{"formula": "beta-Ga2O3", "sg": "C2/m", "case": "Al on Ga's site next to F on O's site", "xc": "r²SCAN", "lowest energy found relative to the nearest pair (charge +1, 3.53 Å apart) [eV]": 0.01, "lowest energy found relative to the nearest pair (charge +1, 3.65 Å apart) [eV]": -0.02, "lowest energy found relative to the nearest pair (charge +1, 4.4 Å apart) [eV]": -0.02}
{"formula": "LiAg(BF4)2", "sg": "P-3m1", "xc": "r²SCAN", "bulk modulus [GPa]": 40}
{"formula": "tetragonal Cs2AcPu2O7", "sg": "I4/mmm", "xc": "r2SCAN+U", "electrons per atom (filled shells, Cs 5p)": 5.9, "band centre from the valence band top (filled shells, Cs 5p) [eV]": -8.46, "electrons per atom (filled shells, Ac 6d)": 1.0, "band centre from the valence band top (filled shells, Ac 6d) [eV]": -3.55, "electrons per atom (filled shells, Ac 5f)": 0.3, "band centre from the valence band top (filled shells, Ac 5f) [eV]": -2.99}
{"formula": "rhombohedral terbium formate (Tb(HCO2)3)", "sg": "R3m", "xc": "r²SCAN", "mean Bader charge (Tb) [e]": 2.34, "mean Bader charge (H) [e]": 0.14, "mean Bader charge (C) [e]": 1.67, "mean Bader charge (O) [e]": -1.29}
{"formula": "hexagonal Si3As4", "sg": "P63/m", "xc": "GGA-PBEsol", "lowest optical phonon at the zone centre (negative if imaginary) [cm⁻¹]": -116.4}
{"formula": "tetragonal MgZnTe2", "sg": "P-4m2", "case": "Li substitutional on Mg, under the most favorable growth conditions for the defect", "xc": "r2SCAN+rVV10 with HSE06 band edges", "remark": "further charges may be stable", "formation energy with Fermi level at valence band top (charge 0) [eV]": 0.97, "formation energy with Fermi level at valence band top (charge -1) [eV]": 1.35}
{"formula": "tetragonal Sc4Tc2AlSi(112)", "sg": "P4/mmm", "xc": "r²SCAN", "work function [eV]": 3.63}
{"formula": "BaxPb1−xTiO3 (x = 0.5)/AgNbO3, strained to SrTiO3 (001)", "xc": "a dielectric-dependent hybrid + spin-orbit coupling", "hole barrier from the first layer into the second [eV]": 0.207, "computed first layer's gap [eV]": 2.465, "computed second layer's gap [eV]": 2.178}
{"formula": "Ni2CoSe4", "sg": "Cm", "xc": "HSE", "sizes of the largest moments within atomic spheres (Ni) [μB]": 1.29, "sizes of the largest moments within atomic spheres (Co) [μB]": 0.13}
{"formula": "Sc5In2Al", "sg": "I4/mmm", "xc": "r²SCAN", "bulk modulus [GPa]": 69}
{"formula": "monoclinic Ga3AlN4", "sg": "Cm", "case": "C substitutional on N, lattice site 2a (0.44 0 0.77), growth environment most favourable for its incorporation", "xc": "r2SCAN with HSE06 band edges", "formation energy with Fermi level at valence band top (charge 0) [eV]": 2.63, "formation energy with Fermi level at valence band top (charge -1) [eV]": 3.85}
{"formula": "tetragonal Cd3ZnTe4", "sg": "I-42m", "xc": "an independent-particle absorption spectrum (r2SCAN, shifted to HSE06's gap)", "computed height of the onset of absorption above the band gap [eV]": 0.04, "birefringence at 589 nm": 0.002, "refractive index at 589 nm": 3.02}
{"formula": "V1−xFex (x = 0.5)", "sg": "Im-3m", "case": "random-alloy phase", "xc": "r²SCAN", "mixing energy [meV/atom]": -43.7, "interaction parameter [eV per shared site]": -0.175, "net spin moment [μB/atom]": 0.66, "density [g/cm³]": 7.20, "volume above Vegard's law [%]": -1.5}
{"formula": "monoclinic Ca3YMn3O3(BO3)4", "sg": "Pm", "xc": "r2SCAN+U", "electrons per atom (filled shells, Y 4d)": 1.1, "band centre from the valence band top (filled shells, Y 4d) [eV]": -4.31, "electrons per atom (filled shells, Mn 3d)": 4.9, "band centre from the valence band top (filled shells, Mn 3d) [eV]": -3.82, "electrons per atom (filled shells, B 2p)": 1.0, "band centre from the valence band top (filled shells, B 2p) [eV]": -5.60}
{"formula": "monoclinic calcium pyroborate (Ca2B2O5)", "sg": "P21/c", "xc": "r²SCAN", "electron mass (at 25° from [101]) [m_e]": 0.44, "electron mass (along [10−1]) [m_e]": 0.56, "electron mass (along b) [m_e]": 0.65}
{"formula": "orthorhombic Al2NP", "sg": "Pmc21", "xc": "r²SCAN", "lowest optical phonon at the zone centre (negative if imaginary) [cm⁻¹]": 148.3, "mean lattice thermal conductivity at 300 K [W/(m K)]": 62.22, "mean lattice thermal conductivity at 300 K with a single isotope of each element [W/(m K)]": 62.23}